{"compound": "TlInAl2Po4", "space_group": "P4/mcc", "method": "r2SCAN meta-GGA", "E − E(I422 ordering) [meV per atom]": -0.601}